First-principles data

Crystal  Space group  Method  Result
Al2 Ga1 N1 P2  P3m1  PET-MAD-S 1.6 (machine-learned potential)  cell volume 101.4 Å³; number of formula units Z 1
Sc4In3AlN8  Pm  PBEsol  unit cell volume 182.0 Å³; number of formula units Z 1
Al1 Cr3  Pm-3n  r²SCAN  cell volume V 94.96 Å³; number of formula units Z 2
Al1 Ca1 Ge1 Pd1  R3m  PBEsol  unit cell volume (hexagonal axes, Z = 3) 245.0 Å³; volume per atom 20.42 Å³
Al5 Co2 Cu1 Ru2  P4/mmm  SevenNet-l3i5 (machine-learned potential)  unit cell volume 127.7 Å³; number of atoms in the cell 10
GeSiH2  P213  r²SCAN  conventional cell volume 253.0 Å³; number of formula units Z 4
Cd1 S2 Se2 Zn3  P3m1  PBE  unit cell volume 185.5 Å³; number of formula units Z 1
Cu1 Ge2 Ni1 Y1  I-4m2  r²SCAN  unit cell volume (10 atoms) 162.6 Å³; volume per atom 16.26 Å³
CaBiS2F  P4/nmm  rev-vdW-DF2  unit cell volume (10 atoms) 219.4 Å³
Cd1 Cs1 Se3 Tb1  Cmcm  revTPSS  unit-cell volume 765.1 Å³; number of formula units Z 4
As1 Bi1 La2  R-3m  HSE06  cell volume V (hexagonal axes, 12 atoms) 393.6 Å³
F8 Ga2 Ti1  C2/m  HSE06  unit-cell volume (22 atoms) 300.8 Å³
Ag2 Ge1 Hg1 S3 Se1  Cm  PBEsol  cell volume V 370.7 Å³; number of atoms in the cell 16
Fe3 N1 Pt1  Pm-3m  r²SCAN  volume of the conventional unit cell 56.90 Å³; number of atoms in the cell 5
NiFeReO6  P-421m  r2SCAN+U  cell volume V 189.7 Å³; number of formula units Z 2
Ga3Al2N5  I-4m2  PBE  cell volume 226.2 Å³; number of formula units Z 2; volume per atom 11.31 Å³